According to hybrid DFT (HSE06), Mg2HgZn5Te8 (P3m1) has a unit cell volume of 495.0 Å³ and a number of formula units Z of 1. At the PET-OMAD-S (machine-learned potential) level, Zr5Ga3 (I4/mcm, No. 140) shows a unit-cell volume of 618.7 Å³ and a number of atoms in the cell of 32. At the DFT (r2SCAN) level, Cu2ZnTiS2Se2 (Ama2, No. 40) shows a unit-cell volume (32 atoms) of 650.7 Å³. At the revPBE level, SmRh2 (Fd-3m, No. 227) shows a unit cell volume of 448.3 Å³, a number of formula units Z of 8 and a volume per atom of 18.68 Å³. According to DFT (PBE), B1 yttrium monosulfide has a unit cell volume of 168.9 Å³ and a number of formula units Z of 4. At the DFT (PBEsol) level, Y6O3N2 (C2/m, No. 12) shows a cell volume (22 atoms) of 337.2 Å³. According to DFT (PBE), RhPtCu6 (P-6m2) has a unit cell volume (Z = 1) of 101.9 Å³ and a volume per atom of 12.73 Å³. At the DFT (r2SCAN) level, Tl2Al2O(PO4)2 (P-1, No. 2) shows a unit cell volume (Z = 1) of 230.5 Å³ and a volume per atom of 15.37 Å³. At the BEEF-vdW level, TaAu3 (P-6m2) shows a volume of the conventional unit cell (4 atoms) of 73.89 Å³. At the DFT (r2SCAN) level, vanadium antimonide (Cmcm, No. 63) shows a volume of the conventional unit cell of 168.2 Å³, a number of formula units Z of 4 and a volume per atom of 21.03 Å³. At the DFT (PBEsol) level, Sr2ReRhO6 (R-3, No. 148) (remark: doubtful) shows a cell volume V (hexagonal axes, Z = 3) of 368.2 Å³. According to HISS, CaAu3Si (I4mm, No. 107) (remark: doubtful: it relaxed to a cell whose proportions differ from the given one's by over 8%) has a cell volume (10 atoms) of 205.3 Å³. At the DFT (PBEsol) level, fcc platinum shows a volume of the unit cell of 60.08 Å³, a number of atoms in the cell of 4 and a volume per atom of 15.02 Å³. At the MS-PBEl level, Sr6SnGeO2 (Fm-3m, No. 225) shows a unit cell volume of 1098 Å³ and a number of formula units Z of 4. According to DFT (r2SCAN), fluorite-type CoSi2 (Fm-3m) has a volume of the unit cell (Z = 4) of 151.6 Å³. At the r²SCANh level, Na2BiTiNb3O4F16 (P1, No. 1) shows a cell volume V of 416.9 Å³, a number of atoms in the cell of 27 and a volume per atom of 15.44 Å³.